PBEsol gives Ca3PbSe4 [No. 123] an elastic Debye temperature θ_D of 278.3 K.
r²SCAN predicts that MoRh6Zn5 [No. 65] has a Mo-site V_zz of 0.60 ×10²¹ V/m², an EFG asymmetry parameter η at the Mo site of 0.83, an unsigned quadrupole coupling constant (QCC) of Mo of 0.317 MHz and a frequency of the uppermost Mo NQR line of 0.086 MHz.
r²SCAN+rVV10 gives O3Rb4Tl [No. 9] an O 2p orbital occupancy per atom of 5.2 and a centroid of the occupied O 2p PDOS (E_VBM = 0) of -1.50 eV.
r²SCAN+rVV10 with HSE06 band edges predicts that a P42/mnm germanium dioxide (100)/I4/mcm potassium azide (112) heterostructure has a valence-band edge of the film above that of the substrate of -1.80 eV and a conduction-band edge of the film above that of the substrate of -3.57 eV.
r²SCAN predicts that AlCu2SSe2 [No. 9] has a B_0 of 76 GPa.
r²SCAN with HSE06 band edges predicts that a strontium antisite on the scandium site in BiO6ScSr2 [No. 14] (in the growth that favours it most) (remark: further charges may be stable) has a formation energy (charge +1, Fermi level at VBM) of 2.13 eV, a formation energy (charge 0, Fermi level at VBM) of 2.42 eV and a formation energy (charge -1, Fermi level at VBM) of 3.45 eV.
r²SCAN predicts that BaCuF4 [No. 36] (at 300 K) has a median heat-carrier MFP of 7.8 nm, a median group velocity of heat-carrying phonons of 2.1 km/s and a median lifetime of the phonons responsible for heat conduction of 3.1 ps.
r²SCAN+rVV10 predicts that Bi2S4Sn3Te2 [No. 166] has an elastic stiffness constant C11 of 87.6 GPa, an elastic stiffness constant C12 of 23.8 GPa, an elastic stiffness constant C13 of 25.0 GPa, an elastic stiffness constant C33 of 47.3 GPa, an elastic stiffness constant C44 of 21.9 GPa and an elastic stiffness constant C14 of -10.1 GPa.
r²SCAN gives BaGa2MgZn [No. 119] a shortest Ga–Ga distance of 2.62 Å, a shortest Mg–Ga distance of 2.74 Å, a shortest Zn–Ga distance of 2.74 Å and a shortest Ba–Ga distance of 3.50 Å.
HSE06 gives rock salt barium monosulfide [No. 225] a calculated minimum direct band gap of 3.26 eV. Measurements on it find a smallest direct gap of 3.94 eV (NaCl type, single crystal, 2 K, direct gap at X point).
r²SCAN+rVV10 gives AsGaRb [No. 12] an energy above the convex hull of 24 meV per atom, a cohesive energy E_c of 2.82 eV per atom and a density of 4.44 g/cm3.
PBEsol predicts that BeHg3S4 [No. 121] has an elastic Debye temperature θ_D of 216.9 K.